Calculated properties

When ScZr₄Os₅ (C2/m) is calculated with r²SCAN, the unit-cell volume is 346.2 Å³ and the number of atoms in the cell is 20. We ran r²SCAN on Mg₃ZnS₄ (P-43m) and found that its unit cell volume is 175.1 Å³ and its number of formula units Z is 1. When Al₂AsSb (R3m) is calculated with SevenNet-0 (machine-learned potential), the volume of the unit cell (hexagonal axes) is 319.2 Å³ and the number of formula units Z is 3. When Ti₆PdSn (P3) is calculated with r²SCAN+D3(BJ), the cell volume (24 atoms) is 397.2 Å³.